Simulation summary

crystal & symmetry & theory & remark & result \\
\hline
Al$_7$N$_5$P$_2$ & I$\bar{4}$m2 & r2SCAN & - & unit-cell volume 356.1 Å³; number of formula units Z 2 \\
AsNbS$_4$ & I$\bar{4}$ & r²SCAN+D3(BJ) & - & unit-cell volume 309.3 Å³; number of atoms in the cell 12 \\
CdSiP2 & I-42d & r2SCAN & - & unit-cell volume (Z = 4) 339.9 Å³; volume per atom 21.24 Å³ \\
Ba$_2$O$_6$TaTl & Fm$\bar{3}$m & PBEsol & - & unit-cell volume (40 atoms) 591.9 Å³; volume per atom 14.80 Å³ \\
Al$_2$Ni$_2$Se$_5$ & P$\bar{3}$m1 & r²SCAN+rVV10 & - & unit-cell volume 188.5 Å³; number of formula units Z 1 \\
Rb2SrSn2Se4 & C2/m & r2SCAN & - & unit-cell volume (Z = 2) 600.9 Å³ \\
CrFeLiO$_7$V & P1 & r²SCAN+U & - & unit-cell volume 129.7 Å³; number of formula units Z 1 \\
SrCuSi & P-6m2 & r2SCAN & - & unit-cell volume 67.74 Å³; number of atoms in the cell 3 \\
Fe$_4$STe$_3$ & Amm2 & PBE+D3(BJ) & - & unit-cell volume 309.5 Å³; number of formula units Z 2 \\
face-centered cubic titanium & - & GFN1-xTB (tight binding) & - & unit-cell volume (4 atoms) 73.47 Å³ \\
Mn$_6$N$_2$SiZn & P4/mmm & r2SCAN & doubtful & unit-cell volume (Z = 1) 122.9 Å³ \\
Cd$_2$SSe & R3m & PBE+D3(BJ) & - & unit-cell volume (hexagonal axes) 319.7 Å³; number of atoms in the cell 12 \\
AuCu4Ag & F-43m & r2SCAN & - & unit-cell volume (Z = 4) 323.9 Å³ \\
SnGe2SiO8 & Cmmm & PBEsol & - & unit-cell volume 232.1 Å³; number of formula units Z 2 \\
B$_6$Ta$_{11}$W & Cm & r2SCAN & - & unit-cell volume (Z = 2) 484.2 Å³ \\
Al3InO6 & R3 & PBEsol+D3 & - & unit-cell volume (hexagonal axes) 283.2 Å³; number of atoms in the cell 30 \\
GeO$_6$Si$_2$ & C222 & MACE-MPA-0+D3(BJ) (machine-learned potential) & - & unit-cell volume (18 atoms) 263.6 Å³ \\
NbO$_6$Sr$_2$Ti & P4/mmm & PBEsol & - & unit-cell volume 124.4 Å³; number of atoms in the cell 10 \\
Cu$_3$MnO$_{12}$Pb$_4$ & R3 & r2SCAN & - & unit-cell volume (hexagonal axes) 718.8 Å³; number of formula units Z 3; volume per atom 11.98 Å³ \\
LiScTe$_2$ & R3m & PBEsol & - & unit-cell volume (hexagonal axes) 332.4 Å³; number of formula units Z 3; volume per atom 27.70 Å³ \\
Ac$_2$S$_2$Te & P$\bar{3}$m1 & PET-OMat-S (machine-learned potential) & - & unit-cell volume 167.9 Å³; number of formula units Z 1 \\
PbI$_2$ (lead(II) iodide) & P4$_2$/mnm & PBE & - & unit-cell volume (Z = 2) 288.0 Å³ \\
Al$_2$KO$_6$Sb & Cm & r2SCAN & - & unit-cell volume (100 atoms) 1172 Å³ \\
Al$_2$Ba$_4$NbO$_{12}$Ta & I4/mmm & MACE-MPA-0 (machine-learned potential) & - & unit-cell volume 536.1 Å³; number of atoms in the cell 40 \\